Calculated properties

* VCsOCl4 (C2): r2SCAN+rVV10 density-of-states mass of conduction electrons 7.6 m_0, 300 K effective density of conduction-band states NC 5.3e+20 cm⁻³, splitting between the lowest and second-lowest conduction bands 1.39 eV, hole effective mass mp* 3.6 m_0, density-of-states mass md* for holes 7.1 m_0, effective density of states in the valence band at room temperature 4.8e+20 cm⁻³
* Sn2RhSc (Cmcm): DFT-r2SCAN density of states at the Fermi level 0.46 per eV per atom